DFT results

According to HSE06 hybrid DFT, Dy2VO5 (P21/c) has an electronic permittivity of 3.97, a refractive index of 1.99, a birefringence of 0.134, a reflectance below the gap of 0.110 and an electronic polarisability of 12.8 Å³ per formula unit. At the HSE06 hybrid DFT level, Pb4 S1 Se2 Te1 (R3m, #160) (at 6 GPa) shows a lattice constant a of 4.248 Å, a lattice constant c of 41.57 Å, a density of 8.789 g/cm³, a mean distance to the nearest neighbour of 2.976 Å, a shortest distance from S to its first shell of neighbours of 2.911 Å and a longest distance from S to its first shell of neighbours of 2.917 Å. At the HSE06 hybrid DFT level, F-43m AlSb(110) on F-43m GaSb(110) shows a valence offset (film less substrate) of -0.40 eV. As measured, the interface of GaSb with AlSb has a valence band offset of 0.39 eV (in size, (100) face, AlSb on GaSb(100), photoemission). At the r2SCAN meta-GGA level, Ag1 Cd3 Sc8 (C2/m, #12) ([010]–[100] shear strain: +1.12%) shows a density of states within about 0.4 eV of the Fermi level of 1.295 states/eV per atom, an energy relative to the unstrained cell of 0.333 meV/atom and a shear stress of 0.418 GPa. According to r2SCAN meta-GGA, HfNbNiSi2 (C2/m) has a shear modulus of 107 GPa, a Young's modulus of 271 GPa, a Poisson ratio of 0.27, a density of 8.67 g/cm³, a hydrostatic bulk modulus of 193 GPa and a universal anisotropy index of 0.23. According to r2SCAN with HSE06 band edges, a Cd-on-Ba antisite in Ba2 Cd2 Cu2 S5 (C2/m, #12) has a zero phonon line (hole capture at charge -1) of 1.63 eV, a relaxation energy (hole capture at charge -1) of 0.57 eV, a mean phonon energy (hole capture at charge -1) of 20 meV, a lower bound on the Huang Rhys factor (hole capture at charge -1) of 28.5, a classical barrier to nonradiative capture (hole capture at charge -1) of 0.49 eV and an emission peak if radiative (hole capture at charge -1) of 1.06 eV. According to r2SCAN meta-GGA, Ba2 Mg1 Sb2 (P-3m1, #164) has a density of states within about 0.2 eV of the Fermi level of 0.052 states/eV per atom. According to r2SCAN meta-GGA, Ca2SiS4 (Ama2) has a volume of 23 Å³/atom. According to MACE-MPA-0 (machine-learned potential), Ag1 Au1 Ba2 (P3m1, #156) has a formation energy of -0.3 eV/atom. According to r2SCAN with HSE06 band edges, a S-on-Zn antisite in zinc sulfide (P3m1, #156) (Wyck. 1b, frac. coords. 1/3 2/3 0.13) has a unpaired electrons (charge +2) of 0.00, a unpaired electrons (charge +1) of 1, a unpaired electrons (charge 0) of 0.00, a unpaired electrons (charge -1) of 1 and a unpaired electrons (charge -2) of 0.00. According to r2SCAN meta-GGA, Mn2RhCu (Pmm2) has a field gradient Vzz (Rh) of -4.19 ×10²¹ V/m², a field gradient's asymmetry (Rh) of 0.05, a field gradient Vzz (Cu) of 1.17 ×10²¹ V/m², a field gradient's asymmetry (Cu) of 0.62, a quadrupole coupling size (Cu) of 6.21 MHz and a highest NQR line (Cu) of 3.30 MHz. At the B3LYP level, Cd6 S5 Te1 (R3, #146) shows a calculated band gap of 2.1 eV. At the r2SCAN+rVV10 with HSE06 band edges level, R-3c AlF3(01-12) on P2/c ScTaO4(010) shows a valence offset (film less substrate) of -2.92 eV and a conduction offset (film less substrate) of 2.04 eV. At the r2SCAN meta-GGA level, Heusler Ni2TiGa (Fm-3m, #225) shows a highest phonon energy of 34 meV. At the HSE06 hybrid DFT level, stannite Cu2ZnGeS4 (I-42m) (+2.4% uniaxial strain along [001]) shows a mean transverse strain of -0.837 %. According to r2SCAN meta-GGA, AlN(000-1) contacted by TaCo2Ga has an interface energy of 2.79 J/m². According to r2SCAN+rVV10, the (116) surface of Be4As2S (P42/nmc) has a surface ionization energy of 5.2 eV. According to r2SCAN+U, Eu1 Np1 O8 P2 (P-1, #2) has an electrons per atom (filled shells, Np 5f) of 3.9, a band centre from the Fermi level (filled shells, Np 5f) of -1.04 eV, an electrons per atom (filled shells, P 3p) of 1.0, a band centre from the Fermi level (filled shells, P 3p) of -7.10 eV, an electrons per atom (filled shells, O 2p) of 4.9 and a band centre from the Fermi level (filled shells, O 2p) of -4.75 eV. According to DFT (PBEsol), Cr1 Hf1 Ti1 (Imma, #74) has an elastic Debye temperature of 204.3 K. At the HSE06 hybrid DFT level, the H interstitial in As2 Ba1 Ga2 (P21/c, #14) shows a transition level above valence band (+1/-1) of 0.91 eV and a transition level below conduction band (+1/-1) of 0.82 eV. At the r2SCAN meta-GGA level, Mo1 Ta1 V4 (F-43m, #216) shows an elastic constant (C11) of 333 GPa, an elastic constant (C12) of 166 GPa and an elastic constant (C44) of 83.6 GPa. At the r2SCAN meta-GGA level, In2 K2 O6 Ru1 (C2/m, #12) shows a site moments (Ru) of 1.21 μB. According to LAK, ordered AlAs0.75Sb0.25 (R3m, #160) has an electron effective mass of 0.35 m_e. At the r2SCAN meta-GGA level, Ir1 O6 Sr3 (P21/c, #14) (remark: not the ground state; doubtful: two programs disagree under PBEsol) shows a largest spin moment on one atom of 1.391 μB. According to HSE06 hybrid DFT, a Nb-for-Zr substitution adjacent to a vacant O site in monoclinic zirconia (P21/c, #14) has a binding energy (positive if they attract) (Fermi level at the host's own trapped hole's level) of -0.22 eV, a binding energy (positive if they attract) (Fermi level at mid-gap) of -0.22 eV, a binding energy (positive if they attract) (Fermi level at the conduction band's bottom) of 0.30 eV and a binding energy (positive if they attract) (between neutral defects) of 0.56 eV. According to DFT (PBEsol), C1 Ta1 Ti1 Zn1 (R3m, #160) has a lowest optical phonon at the zone centre (negative if imaginary) of 106.1 cm⁻¹, a resistivity from phonons at 300 K (in the basal plane) of 39.48 μΩ cm, a resistivity from phonons at 300 K (along c) of 47.86 μΩ cm, an electron-phonon coupling constant λ of 0.663 and an electrons' mean free path at 300 K of 3.216 nm. At the r2SCAN meta-GGA level, a S-for-N substitution adjacent to the H interstitial in boron nitride (F-43m, #216) (remark: S_N–H_i(+2) is lower with its parts further apart) shows a metastable transition level above valence band (+2/+1) of 2.04 eV. According to r2SCAN meta-GGA, Ag2 Ga1 In2 Sn3 (C222, #21) (-1% equibiaxial strain in (100)) (remark: doubtful: the k-mesh, or the interpolation on it, may be too coarse) has a lattice constant a of 6.268 Å, a lattice constant b of 8.845 Å, a lattice constant c of 6.690 Å, a mean distance to the nearest neighbour of 3.134 Å, a shortest distance from Ga to its first shell of neighbours of 3.134 Å and a longest distance from Ga to its first shell of neighbours of 3.345 Å. At the r2SCAN+rVV10 level, Na3La2ScTe6 (C2/m) shows a formation energy of -1.5 eV/atom. According to DFT-LDA, V2TeSe6 (P-31m) has a calculated band gap of 0.0 eV. According to r2SCAN meta-GGA, N1 Sc1 Zr3 (Pm-3m, #221) has a shear modulus of 64 GPa and a Young's modulus of 165 GPa. According to r2SCAN meta-GGA, Au4 Pd1 Y5 (P4/mmm, #123) has a plasma frequency of 4.83 eV, a rms Fermi velocity of 6.02 ×10⁵ m/s, a resistivity times mean free path of 13.4 ×10⁻¹⁶ Ω m², a lowest plasma frequency of 3.90 eV, a highest plasma frequency of 5.24 eV and a resistivity times mean free path along best axis of 11.4 ×10⁻¹⁶ Ω m².